First-principles data

| compound | symmetry | method | result |
|---|---|---|---|
| YHf4Ir5 | P4/mmm, no. 123 | r2SCAN | ρλ product along the least favorable axis 90.9 ×10⁻¹⁶ Ω m² |
| Sn2BiTe | I41/amd, no. 141 | r2SCAN+rVV10 | ρλ product along the least favorable axis 15.2 ×10⁻¹⁶ Ω m² |
| Eu3Ag2 | P4/mbm, no. 127 | r2SCAN | ρλ product along the least favorable axis 31.3 ×10⁻¹⁶ Ω m²; current spin polarisation P -25 % |
| TaPtGe | Pnma | r2SCAN | ρλ product along the least favorable axis 27.8 ×10⁻¹⁶ Ω m² |